DFT results

Na₂S·5H₂O (Cmcm, no. 63) by r2SCAN+rVV10 => 1L electron affinity 1.43 eV, layer thickness between outermost atomic planes 5.12 Å, stacking period per layer in the parent crystal 6.18 Å, closest atomic contact between neighboring layers 2.22 Å